Ba2Si5N8 (Pmn21), at 600 K by r2SCAN -> frequency below which phonons contribute 50% of κL 73 cm-1, frequency below which phonons contribute 90% of κL 545 cm-1
W5Mo4 (C2/m) by r2SCAN -> wavenumber of the lowest-lying optical phonon at the Brillouin zone centre (negative if imaginary) 96.43 cm-1
Ba3 Ga4 Ge4 (C2/m) by r2SCAN -> absorptive part ε2 of the interband dielectric function averaged from 800 to 2500 nm 22
Ti2NbSi2 (P4/mbm), -1.5% uniaxial strain along [110] by PBEsol (remark: without LO-TO splitting) -> highest phonon wavenumber at q = 0 (without LO–TO splitting) 483 cm-1
Am1 K3 O7 Si2 (Cmcm) by r2SCAN -> K 3p PDOS per atom integrated over occupied states 6.0, occupied K 3p band centre relative to the VBM -14.22 eV, Am 6d PDOS per atom integrated over occupied states 1.2, occupied Am 6d band centre relative to the VBM -4.73 eV, Am 5f PDOS per atom integrated over occupied states 6.2, occupied Am 5f band centre relative to the VBM -0.69 eV
Ca2 Ni3 Pt1 Si4 (P-4m2) by r2SCAN -> ρλ along the worst axis 50.6 ×10⁻¹⁶ Ω m²
Ag1 Pd2 Y1 (Fm-3m) by r2SCAN -> λ_dip (reflectance) 510 nm, R at the reflectance dip 32 %
Sb2TeSe2 (R-3m) by HSE06+SOC -> intrinsic a-axis thermopower at 300 K -321 μV K⁻¹
Br4 Co1 Na1 Rb1 (P2₁/m) by r2SCAN+U+rVV10 -> conduction-band effective mass at 3° from the c axis 16 m_e
Nb1 Rh1 Zn1 (I4mm) by PET-OMat-S (machine-learned potential) -> volume 15.5 A^3/atom
β-Si3N4 (P63/m), O on N's site next to a vacancy of N by HSE06 -> metastable (+1/+2) thermodynamic transition level above the valence band edge 2.30 eV, metastable (+1/+2) thermodynamic transition level below the conduction band edge 3.48 eV, metastable (0/+1) thermodynamic transition level above the valence band edge 1.70 eV, metastable donor ionization energy (0/+1) 4.07 eV
MgIrCoAl (F-43m), (110) surface, 12.6 Å film by r2SCAN -> DOS near EF (about ±0.2 eV) 0.434 states/eV per atom, degree of spin polarisation around EF -32.80 %, largest on-site spin moment 1.667 μ_B
Ca1 Ge4 O9 (C2), V_Ge center, site 4c at 0.22 0.29 0.32, in the growth that favours it most by r2SCAN with HSE06 band edges (remark: further charges may be stable) -> formation energy for EF in the middle of the band gap 6.03 eV
Sr3Ag4In4 (Immm) by r2SCAN -> real permittivity ε′ at 633 nm -13, imaginary permittivity ε″ at 633 nm 7.3
Fe1 Nb1 Ru2 (P4/mmm) by r2SCAN -> elastic stiffness constant C11 371 GPa, elastic stiffness constant C12 190 GPa, elastic stiffness constant C13 144 GPa, elastic stiffness constant C33 396 GPa, elastic stiffness constant C44 96.6 GPa, elastic stiffness constant C66 117 GPa
B1 Na2 O3 Rb1 (Pmmn) by r2SCAN -> wavenumber of the highest-lying longitudinal polar phonon 1328 cm-1